Calculated properties

Zn3TeS2 (I212121)
functional: optB88-vdW
unit-cell volume: 506.8 Å³
number of atoms in the cell: 24
volume per atom: 21.11 Å³